According to DFT (r2SCAN), Tl3PO4 (P6_3) (at T = 300 K) has a phononic part of the thermal conductivity for heat flow along the crystallographic a axis of 0.49 W/(m·K) and a lattice thermal conductivity along the b axis of 0.49 W/(m·K).
According to DFT (r2SCAN), CaY4Si3O13 (P6_3) (at T = 300 K) has a phononic part of the thermal conductivity for heat flow along the crystallographic a axis of 1.4 W/(m·K), a lattice thermal conductivity along the b axis of 1.4 W/(m·K) and a LTC along the c-axis of 1.6 W/(m·K).